{"compound": "MgZnSn", "space_group": "P63mc", "method": "r2SCAN meta-GGA", "energy above the hull (EAH) [meV/atom]": 64, "cohesive energy of the solid [eV atom⁻¹]": 2.23, "density of states at the Fermi level [per eV per atom]": 0.24, "bare Sommerfeld coefficient [mJ/(mol K²)]": 1.68, "calculated density [g/cm^3]": 5.46, "heat of formation with spin-orbit effects included [eV atom⁻¹]": -0.084}
{"compound": "Na2Ag3Cl8", "space_group": "C2/m", "method": "r²SCAN+rVV10", "isochoric molar heat capacity at 50 K [J/(mol K)]": 134, "isochoric molar heat capacity at 100 K [J/(mol K)]": 233, "isochoric molar heat capacity at 200 K [J/(mol K)]": 295, "isochoric molar heat capacity at 298 K [J/(mol K)]": 311, "isochoric molar heat capacity at 600 K [J/(mol K)]": 321, "isochoric molar heat capacity at 1000 K [J/(mol K)]": 322}
{"compound": "Ni6IrCo", "space_group": "P4/mmm", "method": "PBEsol+DMFT", "Sommerfeld coefficient [mJ/(mol K²)]": 106.56}
{"compound": "Y2Pt4GaAl3", "space_group": "P-4m2", "method": "r2SCAN meta-GGA", "energy above the hull (EAH) [meV/atom]": 29, "cohesive energy of the solid [eV atom⁻¹]": 5.63, "density of states at the Fermi level [per eV per atom]": 0.50, "bare Sommerfeld coefficient [mJ/(mol K²)]": 11.8, "calculated density [g/cm^3]": 10.13, "heat of formation with spin-orbit effects included [eV atom⁻¹]": -1.158}
{"compound": "MnFeCo6", "space_group": "I4/mmm", "method": "PBEsol+DMFT", "Sommerfeld coefficient [mJ/(mol K²)]": 82.80}
{"compound": "IrCo4", "space_group": "C2/m", "method": "PBEsol+DMFT", "Sommerfeld coefficient [mJ/(mol K²)]": 50.60}
{"compound": "full-Heusler Ni2ZrGa", "method": "r²SCAN with the coupling to phonons", "linear specific heat coefficient at the r2SCAN level [mJ/(mol K²)]": 20.64, "lab value": "Sommerfeld coefficient = 17.32 mJ/(mol K²) (Heusler)"}
{"compound": "Sr-Ca-Pt compound SrCa3Pt", "space_group": "C2", "method": "r2SCAN meta-GGA", "energy above the hull (EAH) [meV/atom]": 41, "cohesive energy of the solid [eV atom⁻¹]": 3.22, "density of states at the Fermi level [per eV per atom]": 0.56, "bare Sommerfeld coefficient [mJ/(mol K²)]": 6.60, "calculated density [g/cm^3]": 3.66, "heat of formation with spin-orbit effects included [eV atom⁻¹]": -0.460}
{"compound": "copper molybdenum selenide (Cu2Mo3Se4)", "space_group": "P-1", "method": "r2SCAN meta-GGA", "energy above the hull (EAH) [meV/atom]": 36, "cohesive energy of the solid [eV atom⁻¹]": 4.33, "density of states at the Fermi level [per eV per atom]": 0.41, "bare Sommerfeld coefficient [mJ/(mol K²)]": 8.64, "calculated density [g/cm^3]": 6.87}
{"compound": "HfAl2", "space_group": "I41/amd", "method": "r2SCAN meta-GGA", "energy above the hull (EAH) [meV/atom]": 37, "cohesive energy of the solid [eV atom⁻¹]": 4.99, "density of states at the Fermi level [per eV per atom]": 0.24, "bare Sommerfeld coefficient [mJ/(mol K²)]": 1.71, "calculated density [g/cm^3]": 7.38, "heat of formation with spin-orbit effects included [eV atom⁻¹]": -0.475, "lab value": "HfAl2 (P63/mmc): density = 7.532 g/cm³ (X-ray)"}
{"compound": "HfZr2IrCu2Al3", "space_group": "Amm2", "method": "r2SCAN meta-GGA", "energy above the hull (EAH) [meV/atom]": 5, "cohesive energy of the solid [eV atom⁻¹]": 5.48, "density of states at the Fermi level [per eV per atom]": 0.70, "bare Sommerfeld coefficient [mJ/(mol K²)]": 14.85, "calculated density [g/cm^3]": 8.40, "heat of formation with spin-orbit effects included [eV atom⁻¹]": -0.658}
{"compound": "Sr-Mg compound SrMg11", "space_group": "I41/amd", "method": "r2SCAN meta-GGA", "energy above the hull (EAH) [meV/atom]": 11, "cohesive energy of the solid [eV atom⁻¹]": 1.75, "density of states at the Fermi level [per eV per atom]": 0.32, "bare Sommerfeld coefficient [mJ/(mol K²)]": 8.9, "calculated density [g/cm^3]": 1.93}
{"compound": "Ni-Ir compound NiIr7", "space_group": "Fm-3m", "method": "PBEsol+DMFT", "Sommerfeld coefficient [mJ/(mol K²)]": 41.776}
{"compound": "Ag9In4 with 7/36 substitution of Ag atoms by Fe", "method": "r2SCAN meta-GGA", "remark": "it fails the test of stability", "excess volume relative to the pure elements [%]": -5.91, "formation energy relative to the pure elements [eV/atom]": 0.0310, "ΔE vs. competing phases [eV/atom]": 0.078}
{"compound": "yttrium palladium antimonide (Y4Pd15Sb)", "space_group": "P4/mmm", "method": "r2SCAN meta-GGA", "energy above the hull (EAH) [meV/atom]": 7, "cohesive energy of the solid [eV atom⁻¹]": 4.81, "density of states at the Fermi level [per eV per atom]": 0.24, "bare Sommerfeld coefficient [mJ/(mol K²)]": 11.4, "calculated density [g/cm^3]": 10.15, "heat of formation with spin-orbit effects included [eV atom⁻¹]": -0.779}
{"compound": "lanthanum cobalt silicide (La2Co5Si4)", "space_group": "Fmmm", "method": "r2SCAN meta-GGA", "energy above the hull (EAH) [meV/atom]": 63, "cohesive energy of the solid [eV atom⁻¹]": 5.09, "density of states at the Fermi level [per eV per atom]": 0.48, "bare Sommerfeld coefficient [mJ/(mol K²)]": 12.5, "calculated density [g/cm^3]": 6.60}
{"compound": "yttrium bismuth oxide (Y2Bi2O7)", "space_group": "Fd-3m", "method": "r2SCAN meta-GGA", "energy above the hull (EAH) [meV/atom]": 146, "cohesive energy of the solid [eV atom⁻¹]": 5.22, "density of states at the Fermi level [per eV per atom]": 0.55, "bare Sommerfeld coefficient [mJ/(mol K²)]": 14.3, "calculated density [g/cm^3]": 7.42, "heat of formation with spin-orbit effects included [eV atom⁻¹]": -2.163}
{"compound": "Ba4B2ON4", "space_group": "Cmce", "method": "r2SCAN meta-GGA", "isochoric molar heat capacity at 50 K [J/(mol K)]": 75, "isochoric molar heat capacity at 100 K [J/(mol K)]": 141, "isochoric molar heat capacity at 200 K [J/(mol K)]": 192, "isochoric molar heat capacity at 298 K [J/(mol K)]": 216, "isochoric molar heat capacity at 600 K [J/(mol K)]": 248, "isochoric molar heat capacity at 1000 K [J/(mol K)]": 262}
{"compound": "calcium hafnium nitride (CaHfN2)", "space_group": "R-3m", "method": "r²SCAN, harmonic", "ratio of the frequencies just above and just below the lowest phonon gap in r2SCAN (1 for a gapless spectrum)": 1, "r2SCAN zero-point vibrational energy [meV/atom]": 61.9, "phonon entropy at 298 K calculated with r2SCAN [J/(mol K)]": 79.6}
{"compound": "ReB2-type RuB2", "system": "(10-10)-oriented surface, 7.5 Å thick film", "method": "PBEsol+DMFT", "Sommerfeld coefficient [mJ/(mol K²)]": 2.349}
{"compound": "Cu3TeS", "space_group": "P21/m", "method": "r²SCAN+rVV10", "energy above the hull (EAH) [meV/atom]": 78, "cohesive energy of the solid [eV atom⁻¹]": 3.69, "density of states at the Fermi level [per eV per atom]": 0.55, "bare Sommerfeld coefficient [mJ/(mol K²)]": 6.55, "calculated density [g/cm^3]": 6.43, "heat of formation with spin-orbit effects included [eV atom⁻¹]": -0.089}
{"compound": "simmonsite Na2LiAlF6", "method": "r2SCAN meta-GGA", "vibrational entropy S_vib at T = 50 K [J/(mol K)]": 11, "vibrational entropy S_vib at T = 100 K [J/(mol K)]": 51, "vibrational entropy S_vib at T = 200 K [J/(mol K)]": 141, "vibrational entropy S_vib at T = 298 K [J/(mol K)]": 216, "vibrational entropy S_vib at T = 600 K [J/(mol K)]": 372, "vibrational entropy S_vib at T = 1000 K [J/(mol K)]": 495}
{"compound": "rubidium vanadium bromide (RbVBr3)", "space_group": "P63cm", "method": "r²SCAN+U+rVV10", "isochoric molar heat capacity at 50 K [J/(mol K)]": 64.0, "isochoric molar heat capacity at 100 K [J/(mol K)]": 97.5, "isochoric molar heat capacity at 200 K [J/(mol K)]": 116.0, "isochoric molar heat capacity at 298 K [J/(mol K)]": 120.5, "isochoric molar heat capacity at 600 K [J/(mol K)]": 123.5, "isochoric molar heat capacity at 1000 K [J/(mol K)]": 124.5}
{"compound": "a-Ga2O3–SnO2 (77 mol% Ga2O3, 23 mol% SnO2)", "method": "r²SCAN+rVV10", "remark": "a learned potential made the glass", "vibrational entropy at 300 K [k_B per atom]": 2.27, "zero-point energy [meV/atom]": 71.3}
{"compound": "lanthanum gallium antimonide (La5Ga2Sb)", "space_group": "I4/mcm", "method": "r2SCAN meta-GGA", "energy above the hull (EAH) [meV/atom]": 9, "cohesive energy of the solid [eV atom⁻¹]": 4.25, "density of states at the Fermi level [per eV per atom]": 0.77, "bare Sommerfeld coefficient [mJ/(mol K²)]": 14.48, "calculated density [g/cm^3]": 6.41, "heat of formation with spin-orbit effects included [eV atom⁻¹]": -0.763}
{"compound": "titanium cobalt germanide (TiCo2Ge)", "space_group": "Fm-3m", "system": "ε_biax = -1% in the (110) plane", "method": "PBEsol+DMFT", "Sommerfeld coefficient [mJ/(mol K²)]": 24.256}
{"compound": "Mn2Zr2CSn2", "space_group": "I4/mmm", "system": "on the lattice of Mn2Zr2CGe2", "method": "PBEsol+DMFT", "Sommerfeld coefficient [mJ/(mol K²)]": 52.409}
{"compound": "lutetium molybdenum oxide (LuMoO4)", "space_group": "C2/c", "method": "r²SCAN+U", "vibrational entropy S_vib at T = 50 K [J/(mol K)]": 7.2, "vibrational entropy S_vib at T = 100 K [J/(mol K)]": 28.8, "vibrational entropy S_vib at T = 200 K [J/(mol K)]": 76.8, "vibrational entropy S_vib at T = 298 K [J/(mol K)]": 117.6, "vibrational entropy S_vib at T = 600 K [J/(mol K)]": 207.0, "vibrational entropy S_vib at T = 1000 K [J/(mol K)]": 279.6}
{"compound": "ordered Si0.25Sn0.75O2", "space_group": "C2/m", "method": "PET-OMAD-S (machine-learned potential)", "wavenumber of the lowest-lying optical phonon at the Brillouin zone centre (negative if imaginary) [cm⁻¹]": 118.2, "directionally averaged linear coefficient of thermal expansion (CTE) at 300 K [10⁻⁶/K]": 4.465, "thermodynamic Grüneisen parameter γ_th at 300 K": 0.967, "isobaric heat capacity C_p at T = 300 K [J/(mol K)]": 54.06, "S at 298.15 K [J/(mol K)]": 48.18}
{"compound": "barium gold indium germanide (BaAu2InGe)", "space_group": "P4/nmm", "method": "r2SCAN meta-GGA", "energy above the hull (EAH) [meV/atom]": 1, "cohesive energy of the solid [eV atom⁻¹]": 3.64, "density of states at the Fermi level [per eV per atom]": 0.44, "bare Sommerfeld coefficient [mJ/(mol K²)]": 5.20, "calculated density [g/cm^3]": 9.84, "heat of formation with spin-orbit effects included [eV atom⁻¹]": -0.616}
{"compound": "Mg-Hf-Co compound MgHfCo2", "space_group": "P4/mmm", "method": "r2SCAN meta-GGA", "energy above the hull (EAH) [meV/atom]": 118, "cohesive energy of the solid [eV atom⁻¹]": 4.49, "density of states at the Fermi level [per eV per atom]": 0.26, "bare Sommerfeld coefficient [mJ/(mol K²)]": 2.48, "calculated density [g/cm^3]": 9.11, "heat of formation with spin-orbit effects included [eV atom⁻¹]": -0.112}
{"compound": "ordered La3Sn0.5Ge0.5", "space_group": "P4/mmm", "method": "r2SCAN meta-GGA", "energy above the hull (EAH) [meV/atom]": 82, "cohesive energy of the solid [eV atom⁻¹]": 4.34, "density of states at the Fermi level [per eV per atom]": 1.34, "bare Sommerfeld coefficient [mJ/(mol K²)]": 12.60, "calculated density [g/cm^3]": 6.94, "heat of formation with spin-orbit effects included [eV atom⁻¹]": -0.496}